Calculated properties

PBEsol+DMFT run on Pb₄AgNi [P4/mmm, no. 123] finished: Sommerfeld coefficient γ = 9.300 mJ/(mol K²)
r²SCAN run on Mn2Fe3 [C2/c] finished: E above hull = 175 meV atom⁻¹, crystal binding energy relative to isolated atoms = 3.92 eV per atom, electronic DOS g(EF) = 0.56 per eV per atom, unrenormalized Sommerfeld coefficient γ0 = 6.60 mJ/(mol K²), D_calc = 6.94 g/cm3
r²SCAN run on AlN [P42/mnm] finished: isochoric heat capacity CV at T = 50 K = 1.0 J/(mol K), isochoric heat capacity CV at T = 100 K = 6.0 J/(mol K), isochoric heat capacity CV at T = 200 K = 19.4 J/(mol K), isochoric heat capacity CV at T = 298 K = 29.8 J/(mol K), isochoric heat capacity CV at T = 600 K = 43.0 J/(mol K), isochoric heat capacity CV at T = 1000 K = 47.2 J/(mol K); vs lab value: AlN (P63mc): heat capacity 30.4 J/(mol K) (ceramic, 298 K, hot-pressed)
r²SCAN run on La2Ni2Cu [P4/mbm] finished: E above hull = 74 meV atom⁻¹, crystal binding energy relative to isolated atoms = 4.39 eV per atom, electronic DOS g(EF) = 0.78 per eV per atom, unrenormalized Sommerfeld coefficient γ0 = 9.25 mJ/(mol K²), D_calc = 7.41 g/cm3